Calculations on melt-quenched amorphous HfAlZrLaON (19.4 at.% Hf, 10.1 at.% Al, 5.8 at.% Zr, 3.5 at.% La, 42.3 at.% O and 19 at.% N) with r2SCAN+rVV10 (remark: a learned potential made the glass) yield a mass density (ρ) of 7.45 g cm⁻³.